DFT (HSE06) gives CuLaO3 in R-3c, rhombohedral a HSE06 generalized Kohn–Sham gap underlying the G₀W₀ calculation of 1.79 eV.